DFT results

Ba3LaAg4 in P4/mmm was studied in r2SCAN, where its avg. Bader charge (Ba) equals 1.12 e, its avg. Bader charge (La) equals 1.36 e and its avg. Bader charge (Ag) equals -1.18 e.

Within r2SCAN, a (110)-oriented Mg2PtTi2O8 surface in C2/m is found to have a surface energy γ of 1.08 J/m^2.